Computed values

Task: estimate the r2SCAN+rVV10 result for BeGeW2Te6 (P-1, No. 2).
Answer: net magnetic moment 0.00 μB per atom

Task: estimate the DFT (r2SCAN) result for Na3Mn3USe8 (R-3m).
Answer: net magnetic moment 0.93 μB per atom